Calculated properties

Compound, Space group, Method, Remark, Result
rutile SnO2, P42/mnm, PBE, -, unit cell volume 75.85 Å³; number of atoms in the cell 6
HSF, No. 19, PBEsol+D3(BJ), doubtful: it relaxed to a cell whose proportions differ from the given one's by over 8%, unit cell volume 129.8 Å³; number of atoms in the cell 12; volume per atom 10.81 Å³
In4AsSb3, No. 160, HSE12s, -, "unit cell volume (hexagonal axes, 24 atoms) 799.6 Å³; volume per atom 33.32 Å³"
PdCoNi2, No. 216, PBEsol, -, unit cell volume 188.4 Å³; number of atoms in the cell 16
HgZnGa3As3Se2, No. 8, r²SCAN+rVV10, -, unit cell volume 471.6 Å³; number of atoms in the cell 20
Pd2AgSn, No. 123, PBEsol, -, unit cell volume 65.40 Å³; number of formula units Z 1; volume per atom 16.35 Å³
VW4Sn, Amm2, PET-MAD-S 1.6 (machine-learned potential), -, unit cell volume (Z = 2) 193.1 Å³; volume per atom 16.09 Å³
AgGa3Te5, No. 198, r²SCAN+rVV10, -, unit cell volume 1111 Å³; number of formula units Z 4
CaMg3Se4, No. 156, r2SCAN, -, unit cell volume 427.7 Å³; number of atoms in the cell 16
MgSc2Pd3, No. 123, PBEsol, -, unit cell volume 101.1 Å³; number of atoms in the cell 6
YSc3, P63/mmc, PBEsol, -, unit cell volume (8 atoms) 203.9 Å³
HfPdCuIn, No. 44, HSE06, -, unit cell volume (8 atoms) 135.8 Å³; volume per atom 16.98 Å³
Ru2ZnAl3, No. 65, r2SCAN, -, unit cell volume 162.5 Å³; number of formula units Z 2
Nb4W5, No. 139, r²SCAN+D3(BJ)+SOC, -, unit cell volume (18 atoms) 296.6 Å³
In2Ga6Se7S, P3m1, HSE06+D3(BJ), -, unit cell volume 389.6 Å³; number of formula units Z 1; volume per atom 24.35 Å³
RbInTe2, No. 140, r²SCAN+rVV10, -, unit cell volume (16 atoms) 574.6 Å³; volume per atom 35.91 Å³
La2Fe2O3S2, I4/mmm, PBEsol, -, unit cell volume 278.4 Å³; number of formula units Z 2
CaCu5-type LaNi5, -, vdW-DF3-opt2, -, unit cell volume 84.18 Å³; number of atoms in the cell 6; volume per atom 14.03 Å³
InS, No. 58, PBE, -, unit cell volume (8 atoms) 208.5 Å³; volume per atom 26.06 Å³
Cr2O3F, No. 26, PBE+U, -, unit cell volume (Z = 2) 133.9 Å³
MgZnCd2O4, No. 38, PBEsol, -, unit cell volume 233.5 Å³; number of atoms in the cell 16
layered LiNbO2, -, PET-MAD-S 1.6 (machine-learned potential), -, unit cell volume (Z = 2) 76.47 Å³; volume per atom 9.559 Å³
hexagonal Pd2Ge, No. 189, PET-OMAD-S (machine-learned potential), -, unit cell volume 132.2 Å³; number of formula units Z 3; volume per atom 14.69 Å³
Zr3Nb5Pd2, No. 38, PET-MAD-S 1.6 (machine-learned potential), -, unit cell volume 373.5 Å³; number of formula units Z 2
NbGa, No. 62, PET-OMat-S (machine-learned potential), -, unit cell volume (Z = 4) 135.3 Å³; volume per atom 16.91 Å³
cubic Mg2Sn, -, vdW-DF-cx, -, unit cell volume (Z = 4) 313.9 Å³
Ca7BiSi8Te8O48, No. 149, r²SCANh, -, unit cell volume 853.2 Å³; number of atoms in the cell 72
LiLaZn4Ge4, No. 99, MACE-MPA-0 (machine-learned potential), -, unit cell volume (10 atoms) 197.1 Å³; volume per atom 19.71 Å³
C13H7N3Se, No. 4, r²SCAN+D4, -, unit cell volume 522.7 Å³; number of atoms in the cell 48
Sc5Mg4Rh, No. 123, r2SCAN, -, unit cell volume 218.8 Å³; number of formula units Z 1
MnIrF6, No. 148, r2SCAN, -, unit cell volume (hexagonal axes) 299.5 Å³; number of formula units Z 3
Sc4YN5, No. 139, PBE, -, unit cell volume (Z = 2) 244.2 Å³